First-principles data

tetragonal CaCo2As2 in I4/mmm was studied in SevenNet-l3i5 (machine-learned potential), where its formation energy equals -0.64 eV per atom.
Within r²SCAN+rVV10, orthorhombic CaLa2S4 in Pnma is found to have a formation energy of -2.42 eV per atom.
Within r2SCAN, orthorhombic Zr3Ni in Cmcm is found to have a formation energy of -0.22 eV per atom.
Within r2SCAN, monoclinic Na2Te2O5 in C2/c is found to have a formation energy of -1.45 eV per atom.
MgRh2Al in P4/mmm was studied in mBEEF, where its formation energy equals -1.01 eV per atom.
monoclinic La2O(O2)2 in C2/m (no spin) was studied in r2SCAN, where its formation energy equals -2.63 eV per atom.
Within r2SCAN, ErPt4In in F-43m is found to have a formation energy of -0.88 eV per atom.
hexagonal LaTiGe3 in P6_3/mmc was studied in r2SCAN, where its formation energy equals -0.78 eV per atom.